- As₄Co₄Hf₂Zr (Pm): r2SCAN ρλ figure of merit along the worst transport axis 180 ×10⁻¹⁶ Ω m²
- Ba₂GdO₆Pa (C2/m): r2SCAN average spin moment ms per Gd site including the moments it induces 7 μ_B
- Mo₂SiV (P4₂/mmc): r2SCAN V/N 14 Å3/atom
- BaIn2Ge (Cmcm): r2SCAN plasma frequency 3.04 eV, RMS Fermi velocity 5.60 ×10⁵ m/s, figure of merit ρ0λ 33.9 ×10⁻¹⁶ Ω m², minimum plasma frequency 1.50 eV, largest principal plasma frequency 3.78 eV, ρλ product along the best axis 24.5 ×10⁻¹⁶ Ω m²